L12 NiPt₃
functional: PBEsol+DMFT
electronic heat capacity coefficient γ: 27.380 mJ/(mol K²)

VCrP (vanadium chromium phosphide) (space group P-62m), with the lattice vectors of TiCrP
functional: PBEsol+DMFT
electronic heat capacity coefficient γ: 10.275 mJ/(mol K²)

glassy Hf-La-Al-Ta-O (cation ratio Hf:La:Al:Ta = 39:26:24:11)
functional: r2SCAN+rVV10
remark: a learned potential made the glass
vibrational entropy at 300 K: 2.45 k_B per atom
zero-point energy: 68.8 meV/atom

VSi (space group Fm-3m)
functional: PBEsol+DMFT
electronic heat capacity coefficient γ: 6.298 mJ/(mol K²)

Ba₂AuGa₃Ge₄ (barium gold gallium germanide) (space group P-4m2)
functional: DFT-r2SCAN
energy above hull: 71 meV/atom
cohesive energy: 3.60 eV/atom
states at Fermi level: 0.33 per eV per atom
unenhanced Sommerfeld coefficient: 7.7 mJ/(mol K²)
density: 7.07 g/cm³
formation energy with spin-orbit coupling: -0.447 eV/atom

Ta-Mo-Fe compound TaMoFe₄ (space group P-3m1), (0001) plane strained biaxially by -1.2%
functional: PBEsol+DMFT
electronic heat capacity coefficient γ: 35.898 mJ/(mol K²)

La-Zn-Bi compound LaZnBi₂ (space group P4/nmm)
functional: r2SCAN+rVV10
energy above hull: 80 meV/atom
cohesive energy: 3.36 eV/atom
states at Fermi level: 0.38 per eV per atom
unenhanced Sommerfeld coefficient: 3.60 mJ/(mol K²)
density: 9.33 g/cm³
formation energy with spin-orbit coupling: -0.586 eV/atom

Ca2Ru2Zn (space group Immm)
functional: DFT-r2SCAN
energy above hull: 9 meV/atom
cohesive energy: 3.75 eV/atom
states at Fermi level: 0.36 per eV per atom
unenhanced Sommerfeld coefficient: 4.25 mJ/(mol K²)
density: 5.61 g/cm³

MgInGe (magnesium indium germanide) (space group P-62m)
functional: DFT-r2SCAN
energy above hull: 109 meV/atom
cohesive energy: 2.73 eV/atom
states at Fermi level: 0.30 per eV per atom
unenhanced Sommerfeld coefficient: 2.13 mJ/(mol K²)
density: 5.41 g/cm³

TbBS₃ (space group Pna2₁)
functional: DFT-r2SCAN
isochoric heat capacity (50 K): 25.5 J/(mol K)
isochoric heat capacity (100 K): 57.0 J/(mol K)
isochoric heat capacity (200 K): 88.0 J/(mol K)
isochoric heat capacity (298 K): 101.5 J/(mol K)
isochoric heat capacity (600 K): 117.0 J/(mol K)
isochoric heat capacity (1000 K): 121.5 J/(mol K)

Y-Ag-Al compound Y₂AgAl (space group P4/mmm)
functional: DFT-r2SCAN
energy above hull: 25 meV/atom
cohesive energy: 4.05 eV/atom
states at Fermi level: 0.77 per eV per atom
unenhanced Sommerfeld coefficient: 7.24 mJ/(mol K²)
density: 5.41 g/cm³

FeCuSi (iron copper silicide) (space group Cmcm), under 8 GPa pressure
functional: PBEsol+DMFT
electronic heat capacity coefficient γ: 11.544 mJ/(mol K²)